DFT results

r2SCAN meta-GGA run on Sr2MgSb2 (Cmc21) finished: powder d_eff = 11.9 pm/V, largest nonlinear optical coefficient d with fundamental and second harmonic polarised in the same direction = 19.2 pm/V, Miller δ = 0.030 pm/V
r2SCAN meta-GGA run on BaSn₂O₃ (C2) finished: powder d_eff = 4.59 pm/V, largest nonlinear optical coefficient d with fundamental and second harmonic polarised in the same direction = 7.70 pm/V, Miller δ = 0.073 pm/V
r2SCAN meta-GGA run on ordered Mg₀.₅Cd₀.₅S (P4̄m2) finished: powder d_eff = 5.95 pm/V, largest nonlinear optical coefficient d with fundamental and second harmonic polarised in the same direction = 8.13 pm/V, Miller δ = 0.136 pm/V
r2SCAN meta-GGA run on AgZn2GaO4 (I-42m) finished: powder d_eff = 58.7 pm/V, largest nonlinear optical coefficient d with fundamental and second harmonic polarised in the same direction = 80.2 pm/V, Miller δ = 0.967 pm/V
r2SCAN meta-GGA run on SnP₂Se₃S₃ (R3) finished: powder d_eff = 49.8 pm/V, largest nonlinear optical coefficient d with fundamental and second harmonic polarised in the same direction = 70.3 pm/V, Miller δ = 0.189 pm/V
r2SCAN meta-GGA run on Cd₂ZnSe₃ (Imm2) finished: powder d_eff = 24.9 pm/V, largest nonlinear optical coefficient d with fundamental and second harmonic polarised in the same direction = 36.3 pm/V, Miller δ = 0.148 pm/V
r2SCAN meta-GGA run on ZnBeTe2 (Pna21) finished: powder d_eff = 15.4 pm/V, largest nonlinear optical coefficient d with fundamental and second harmonic polarised in the same direction = 34.5 pm/V, Miller δ = 0.061 pm/V
r2SCAN meta-GGA run on ordered InAs₀.₂₅P₀.₇₅ (P4̄3m) finished: powder d_eff = 81.1 pm/V, largest nonlinear optical coefficient d with fundamental and second harmonic polarised in the same direction = 111 pm/V, real part of the refractive index = 3.202, Miller δ = 0.102 pm/V
r2SCAN meta-GGA run on ZnInAlSe₄ (I4̄) finished: powder d_eff = 21.2 pm/V, largest nonlinear optical coefficient d with fundamental and second harmonic polarised in the same direction = 29.0 pm/V, Miller δ = 0.148 pm/V